First-principles data

According to HSE06 with r2SCAN's spin-orbit shift, WSeS on Bi2Se3 has a computed lower sheet's gap of 0.915 eV and a computed upper sheet's gap of 1.90 eV.
At the HSE06 with r2SCAN's spin-orbit shift level, WTe2 on HfSeS (remark: unreliable, as it has next to no gap) shows a computed lower sheet's gap of 1.411 eV and a computed upper sheet's gap of 1.139 eV.
According to HSE06 with r2SCAN's spin-orbit shift, TiNBr on PtTe2 (remark: unreliable, as it has next to no gap) has a computed lower sheet's gap of 0.646 eV and a computed upper sheet's gap of 1.60 eV.
At the HSE06 with r2SCAN's spin-orbit shift level, calcium hydroxide/tungsten diselenide bilayer shows a computed lower sheet's gap of 1.72 eV and a computed upper sheet's gap of 5.13 eV.
At the HSE06 with r2SCAN's spin-orbit shift level, ZrS2 on PbI2 shows a computed lower sheet's gap of 2.54 eV and a computed upper sheet's gap of 1.98 eV.
According to HSE06 with r2SCAN's spin-orbit shift, platinum ditelluride/gallium selenide bilayer has a computed lower sheet's gap of 2.98 eV and a computed upper sheet's gap of 0.646 eV.
According to HSE06 with r2SCAN's spin-orbit shift, BiITe/In2Se3-oct bilayer has a computed lower sheet's gap of 1.50 eV.
According to HSE06 with r2SCAN's spin-orbit shift, Bi2Te3 on Bi2Se3 has a computed lower sheet's gap of 0.915 eV.
According to HSE06 with r2SCAN's spin-orbit shift, tungsten diselenide/BiBrTe bilayer has a computed lower sheet's gap of 1.41 eV and a computed upper sheet's gap of 1.72 eV.
According to HSE06 with r2SCAN's spin-orbit shift, PtSe2 on WSe2 has a computed lower sheet's gap of 1.72 eV and a computed upper sheet's gap of 1.74 eV.